First-principles data

Within r²SCAN, for the best-conducting or the mean polarisation, Hf3AlC4 (space group Pm-3m) (remark: above a zero of ε1 at 2.11 eV that is too damped to count) is found to have an energy of the lowest-lying plasmon mode for the most conducting or the mean polarization of 20.18 eV.